Calculated properties

According to r2SCAN, MgNiP (Pnma) has an elastic constant (C44) of 84.1 GPa, an elastic constant (C55) of 51.9 GPa and an elastic constant (C66) of 36.6 GPa.
At the HSE06 level, Y2BiO5 (P21/c) shows a computed band gap of 0.0 eV.
At the r2SCAN level, Ca₂BiNbO₆ (Cmc2₁, orthorhombic) shows a computed non-polar reference's band gap of 1.42 eV.
According to r2SCAN, Mg2MnPt3 (Cmmm) has a nearest neighbours (Mn–Pt) of 2.68 Å and a nearest neighbours (Mg–Pt) of 2.71 Å.